Simulation summary

[r2SCAN+U, quasi-harmonic to first order, at constant pressure, with the electrons' part, if any] CuAl3O6 (C2): constant-pressure heat capacity Cp at 300 K calculated with r2SCAN+U = 170 J/(mol K)
[r2SCAN+U, quasi-harmonic to first order, at constant pressure, with the electrons' part, if any] Tm2Mo2O7 (P1): constant-pressure heat capacity Cp at 300 K calculated with r2SCAN+U = 214 J/(mol K)
[r2SCAN+U, quasi-harmonic to first order, at constant pressure, with the electrons' part, if any] CaV2(AsO4)2F2 (C2): constant-pressure heat capacity Cp at 300 K calculated with r2SCAN+U = 278 J/(mol K)
[r2SCAN+U, quasi-harmonic to first order, at constant pressure, with the electrons' part, if any] YMoO3 (Pnma): constant-pressure heat capacity Cp at 300 K calculated with r2SCAN+U = 100.5 J/(mol K)
[r2SCAN+U, quasi-harmonic to first order, at constant pressure, with the electrons' part, if any] CuV6O15 (P1): constant-pressure heat capacity Cp at 300 K calculated with r2SCAN+U = 405 J/(mol K)
[r2SCAN+U, quasi-harmonic to first order, at constant pressure, with the electrons' part, if any] perovskite CaCrO3: constant-pressure heat capacity Cp at 300 K calculated with r2SCAN+U = 97.5 J/(mol K)
[r2SCAN+U, quasi-harmonic to first order, at constant pressure, with the electrons' part, if any] 9R-barium manganite (BaMnO3): constant-pressure heat capacity Cp at 300 K calculated with r2SCAN+U = 99.5 J/(mol K)
[r2SCAN+U, quasi-harmonic to first order, at constant pressure, with the electrons' part, if any] SrCu3O4 (Cmmm): constant-pressure heat capacity Cp at 300 K calculated with r2SCAN+U = 165.6 J/(mol K)
[r2SCAN+U, quasi-harmonic to first order, at constant pressure, with the electrons' part, if any] calcium manganite (CaMnO3) (Pnma): constant-pressure heat capacity Cp at 300 K calculated with r2SCAN+U = 97.0 J/(mol K)
[r2SCAN+U, quasi-harmonic to first order, at constant pressure, with the electrons' part, if any] GaTiSbO6 (P4_2nm): constant-pressure heat capacity Cp at 300 K calculated with r2SCAN+U = 164.7 J/(mol K)
[r2SCAN+U, quasi-harmonic to first order, at constant pressure, with the electrons' part, if any] 2H-CuAlO2 (P63/mmc): constant-pressure heat capacity Cp at 300 K calculated with r2SCAN+U = 71.2 J/(mol K)
[r2SCAN+U, quasi-harmonic to first order, at constant pressure, with the electrons' part, if any] MgVO3 (Cmcm): constant-pressure heat capacity Cp at 300 K calculated with r2SCAN+U = 89.5 J/(mol K)